At the r2SCAN+rVV10, harmonic, at constant volume level, SnV4O12 (C2) shows a harmonic phonon specific heat Cph at 298 K using the r2SCAN functional of 301 J/(mol K).
According to PET-OMAD-S (machine-learned potential), NiRuMo2 (P4/mmm, tetragonal) has a softest optical mode frequency at q = 0 (negative if unstable) of 151.6 cm-1, a mean linear expansion coefficient α at room temperature of 6.993 ppm/°C, a thermodynamic Grüneisen parameter γth at room temperature of 1.855, a constant-pressure heat capacity (Cp) at room temperature of 94.72 J/(mol K) and an absolute entropy at 298.15 K of 120.80 J/(mol K).
According to DFT-r2SCAN, HfY2P3 (I4/mmm, tetragonal) has an energy above the hull (EAH) of 55 meV atom⁻¹, a cohesive energy (E_coh) of 5.80 eV/atom, a DOS(EF) of 0.24 per eV per atom, a γ_band of 3.36 mJ/(mol K²), a crystallographic density Dx of 5.94 g/cm3 and an energy of formation including the spin-orbit interaction of -1.670 eV/atom.
At the DFT-r2SCAN level, Zr6PdN (P-1) shows an energy above the hull (EAH) of 102 meV atom⁻¹, a cohesive energy (E_coh) of 5.99 eV/atom, a DOS(EF) of 0.86 per eV per atom, a γ_band of 16.32 mJ/(mol K²) and a crystallographic density Dx of 7.04 g/cm3.
At the PET-OMAD-S (machine-learned potential) level, AgY2Cd (Fm-3m, cubic) shows a softest optical mode frequency at q = 0 (negative if unstable) of 64.77 cm-1, a mean linear expansion coefficient α at room temperature of 15.53 ppm/°C, a thermodynamic Grüneisen parameter γth at room temperature of 1.745, a constant-pressure heat capacity (Cp) at room temperature of 100.20 J/(mol K) and an absolute entropy at 298.15 K of 187.76 J/(mol K).
As measured, AlCuTe2 (I-42d) has a linear thermal expansion coefficient of 9.13 10⁻⁶/K (chalcopyrite, powder, 298 K, average over directions, (2a+c)/3, X-ray diffraction). At the PET-OMAD-S (machine-learned potential) level, chalcopyrite AlCuTe2 shows a mean linear expansion coefficient α at room temperature of 6.880 ppm/°C, a thermodynamic Grüneisen parameter γth at room temperature of 0.804, a constant-pressure heat capacity (Cp) at room temperature of 94.32 J/(mol K) and an absolute entropy at 298.15 K of 153.92 J/(mol K).
At the DFT-r2SCAN level, BiSc2Se (R-3m, rhombohedral) shows an energy above the hull (EAH) of 53 meV atom⁻¹, a cohesive energy (E_coh) of 4.51 eV/atom, a DOS(EF) of 0.52 per eV per atom, a γ_band of 4.92 mJ/(mol K²), a crystallographic density Dx of 6.66 g/cm3 and an energy of formation including the spin-orbit interaction of -1.277 eV/atom.
According to r2SCAN+U, NaMo2P3O12 (C2, monoclinic) has a Cv(50 K) of 50 J/(mol K), a Cv(100 K) of 128 J/(mol K), a Cv(200 K) of 234 J/(mol K), a Cv(298 K) of 297 J/(mol K), a Cv(600 K) of 389 J/(mol K) and a Cv(1000 K) of 425 J/(mol K).